Calculated properties

Zr7Te (Fm-3m) | Ziman's formula (on r2SCAN's electron-phonon coupling, with PBEsol's spin-orbit correction) | temperature coefficient of the phonon-limited resistivity at 300 K (r2SCAN, with any spin-orbit correction) 0.349 % per K